Q: What does r2SCAN+rVV10 give for a Sb(0001) (R-3m)/Y2C(0001) (R-3m) junction, lattice match 2?
A: The work of separation is 1.54 J/m², the shortest distance across is 3.03 Å and the contact potential is 0.0110 eV.

Q: What does r2SCAN+rVV10 give for a Pd3Sn(111) (Pm-3m)/MoS2(0001) (P6_3/mmc) junction (remark: this method failed a lab check: work of separation)?
A: The work of separation is 0.83 J/m².

Q: What does r2SCAN+rVV10 give for an Y2MoO6(100) (C2/c)/BaTe(100) (Fm-3m) junction?
A: The work of separation is 0.801 J/m², the shortest distance across is 2.57 Å and the interface dipole is 0.348 eV.

Task: estimate the r2SCAN+rVV10 result for a CdTe(110) (F-43m)/Mg2Sn(110) (Fm-3m) junction.
Answer: work of separation 1.06 J/m², shortest distance across 2.80 Å and interface dipole 0.160 eV

Q: What does r2SCAN+rVV10 give for Fm-3m Ba2MgWO6(100) on Pnnm RuAs2(010)?
A: The work of separation is 0.90 J/m², the shortest distance across is 2.30 Å and the interface dipole is -2.16 eV.

Q: What does r2SCAN+rVV10 give for Pm-3m HfRu(110) on Pm-3m BaSnO3(100), fit 3 (remark: this method failed a lab check: work of separation)?
A: The work of separation is 3.28 J/m².

Task: estimate the r2SCAN+rVV10 result for a Cu3Sn(021) (Pmmn)/Sb2Te(0001) (P-3m1) junction.
Answer: work of separation 0.73 J/m², shortest distance across 2.58 Å and contact potential 0.20 eV

Q: What does r2SCAN+rVV10 give for a Pd3Sn(110) (Pm-3m)/NiAl(110) (Pm-3m) junction?
A: The work of separation is 3.40 J/m², the shortest distance across is 2.45 Å and the contact potential is -0.55 eV.

Task: estimate the r2SCAN+rVV10 result for an AlInAs2(001) (P-4m2) [zincblende (100)]/GaP(100) (F-43m) junction.
Answer: work of separation 0.90 J/m², shortest distance across 2.40 Å and interface dipole -0.24 eV

Q: What does r2SCAN+rVV10 give for P63/mmc RhTe(10-10) on I-42d CuAlSe2(110) (remark: this method failed a lab check: work of separation)?
A: The work of separation is 0.71 J/m².

Task: estimate the r2SCAN+rVV10 result for a CrB4(100) (Pnnm)/Zn2SnO4(001) (Imma) [spinel (100)] junction (remark: this method failed a lab check: work of separation).
Answer: work of separation 3.23 J/m²

Task: estimate the r2SCAN+rVV10 result for Pm-3m YB6(110) on Pm-3m FeRh(110).
Answer: work of separation 3.40 J/m², shortest distance across 2.20 Å and contact potential -1.21 eV

Q: What does r2SCAN+rVV10 give for a PdAs2(100) (Pa-3)/NiSi(111) (Pnma) junction?
A: The work of separation is 2.20 J/m², the shortest distance across is 2.21 Å and the contact potential is 0.359 eV.

Task: estimate the r2SCAN+rVV10 result for Fm-3m Pt(110) on F-43m SiGe(110) (remark: this method failed a lab check: work of separation).
Answer: work of separation 5.07 J/m²

Q: What does r2SCAN+rVV10 give for a SmRh(110) (Pm-3m)/BAs(110) (F-43m) junction (remark: this method failed a lab check: work of separation)?
A: The work of separation is 2.37 J/m².

Q: What does r2SCAN+rVV10 give for a HfZrO4(001) (P-1) [baddeleyite (001)]/HfO2(001) (P4_2/nmc) junction?
A: The work of separation is 3.53 J/m², the shortest distance across is 2.14 Å and the interface dipole is -0.32 eV.

Task: estimate the r2SCAN+rVV10 result for a NdMg2(110) (Fd-3m)/HfO2(110) (Pca2_1) junction (remark: this method failed a lab check: work of separation).
Answer: work of separation 2.01 J/m²

Task: estimate the r2SCAN+rVV10 result for a ZnS(100) (F-43m)/Cu2HgGeS4(001) (I-42m) junction.
Answer: work of separation 1.22 J/m², shortest distance across 2.27 Å and interface dipole 0.70 eV

Q: What does r2SCAN+rVV10 give for YTe2Se in bilayer form (remark: this method failed a lab check: work of separation)?
A: The work of separation is 0.39 J/m².

Q: What does r2SCAN+rVV10 give for a Cu(100) (Fm-3m)/YGe3(010) (Cmcm) junction?
A: The work of separation is 2.60 J/m², the shortest distance across is 2.39 Å and the contact potential is -0.30 eV.

Q: What does r2SCAN+rVV10 give for a Bi12GeO20(100) (I23)/TeO3(01-12) (R-3c) junction?
A: The work of separation is 1.54 J/m², the shortest distance across is 1.84 Å and the interface dipole is -3.05 eV.

Q: What does r2SCAN+rVV10 give for a ZrO2(001) (P4_2/nmc)/CaNb2O6(010) (Pbcn) junction?
A: The work of separation is 2.46 J/m², the shortest distance across is 2.09 Å and the interface dipole is 0.40 eV.

Task: estimate the r2SCAN+rVV10 result for a Sr3SnO(100) (Pm-3m)/MgGeAs2(100) (I-42d) junction (remark: this method failed a lab check: work of separation).
Answer: work of separation 1.80 J/m²

Q: What does r2SCAN+rVV10 give for Au(111) on NaTaO3(001) (orthorhombic perovskite structure) (remark: this method failed a lab check: a work of adhesion's change between two substrates)?
A: The work of separation is 0.61 J/m², the work of adhesion (at most twice the metal's surface energy) is 0.61 J/m² and the contact angle is 120 degrees.

Task: estimate the r2SCAN+rVV10 result for P63/mmc Pm(0001) on P-4m2 CdZnTe2(112) [zincblende (110)] (remark: this method failed a lab check: work of separation).
Answer: work of separation 1.76 J/m²

Q: What does r2SCAN+rVV10 give for a HfO2(100) (Pca2_1)/BAs(110) (F-43m) junction?
A: The work of separation is 0.90 J/m², the shortest distance across is 1.44 Å and the interface dipole is -0.46 eV.

Task: estimate the r2SCAN+rVV10 result for a CaF2(110) (Fm-3m)/ZnS(110) (F-43m) junction.
Answer: work of separation 0.79 J/m², shortest distance across 2.08 Å and interface dipole -2.34 eV

Task: estimate the r2SCAN+rVV10 result for a BaTiO3(100) (P4mm)/PbBrF(001) (P4/nmm) junction.
Answer: work of separation 0.576 J/m², shortest distance across 2.79 Å and interface dipole 0.705 eV

Task: estimate the r2SCAN+rVV10 result for a HfS2(0001) (P-3m1)/SrS2(001) (I4/mcm) junction.
Answer: work of separation 0.193 J/m², shortest distance across 3.33 Å and interface dipole 0.159 eV

Q: What does r2SCAN+rVV10 give for a PrMg(110) (Pm-3m)/Cu3Al(001) (Pmmn) junction?
A: The work of separation is 2.53 J/m², the shortest distance across is 2.59 Å and the contact potential is -1.39 eV.

Q: What does r2SCAN+rVV10 give for Sb(0001) on Si2N2O(110) (sinoite structure) (remark: this method failed its lab check)?
A: The work of separation is 0.65 J/m², the work of adhesion (at most twice the metal's surface energy) is 0.60 J/m² and the contact angle is 0 degrees.

Task: estimate the r2SCAN+rVV10 result for a film of NiAl(110) on B-terminated ScB2(11−21).
Answer: work of separation 3.47 J/m², work of adhesion (at most twice the metal's surface energy) 3.47 J/m², contact angle 43 degrees and spacing 1.54 Å